B1 F1 N2 Sr2 (space group No. 62), substitutional Be on the B site by r²SCAN with HSE06 band edges → emission width at 300 K (electron capture at charge 0) 0.52 eV
BaAu2Sn2 (space group I4/mmm), on the lattice of BaAu2Ga2 by SOGGA → theoretical band gap 0.00 eV
Ag3 Cu1 Pd4 (space group No. 139) by r²SCAN → states at the Fermi level 0.41 per eV per atom
skutterudite iridium triphosphide, (310) surface plane, terminated by P (out of 3 P) over 2 Ir, from the bulk band edges by r²SCAN → surface electron affinity 3.96 eV
NaNb2O4(AsO4) (space group P21/c) by HSE → theoretical least direct gap 4.47 eV, theoretical band gap with spin-orbit coupling 4.45 eV
Al5 Pd1 Sr1 (space group No. 123) by r²SCAN → shear modulus 56.6 GPa, Young's modulus 135 GPa, Poisson ratio 0.19, density 4.00 g/cm³, hydrostatic bulk modulus 73.8 GPa, universal anisotropy index 0.12
Al3 Fe1 Sr1 (space group No. 221) by r²SCAN → permittivity at 633 nm (ε1) 18, permittivity at 633 nm (ε2) 14
anti-Th3P4-type La₄Sb₃ by r²SCAN → plasma energy 2.1 eV, root mean square Fermi speed 0.21 ×10⁶ m/s, coupling weighted logarithmic mean phonon energy 9.5 meV, coupling weighted root mean square phonon energy 11 meV, lambda times mean square phonon energy 79 meV², phonon energy below which half of lambda lies 9.4 meV
O4 Si1 Sn1 (space group No. 82) by HSE → strength of the strongest infrared line in HSE06 2110 km/mol per formula unit, strength per volume of all the infrared lines in HSE06 37.97 km/mol per Å³, share of the strongest infrared line in the strength of all, in HSE06 50 %, frequency of the strongest infrared line in HSE06 975 cm⁻¹
Br4 In1 Na2 Tl1 (space group No. 10), -1.5% uniaxial strain along [100] by MACE-MPA-0 (machine-learned potential) → lowest optical phonon at the zone centre (negative if imaginary) 26.20 cm⁻¹
Mo1 O12 Sc6 (space group No. 148), Mo self-interstitial by r²SCAN with HSE06 band edges (remark: further charges may be stable) → transition level above valence band (+3/+2) 3.33 eV, transition level below conduction band (+3/+2) 0.47 eV
cesium hexachlorotantalate(V) (CsTaCl₆) (space group No. 12) by GGA-PBEsol → volume 32.5 Å³/atom